Simulation summary

wurtzite InN (P63mc) by DFT (r2SCAN) => unit-cell volume (Z = 2) 62.22 Å³
AgGeSeS₂ (C2/m, monoclinic) by r2SCAN+rVV10 => unit-cell volume 461.8 Å³, number of formula units Z 4, volume per atom 23.09 Å³
NiGaO₃ (P6₃/mmc, hexagonal) by HSEsol => unit-cell volume (10 atoms) 96.95 Å³, volume per atom 9.695 Å³
ZrSSe (P6₃mc, hexagonal) by PET-OMAD-S+D3(BJ) (machine-learned potential) => unit-cell volume (Z = 2) 131.0 Å³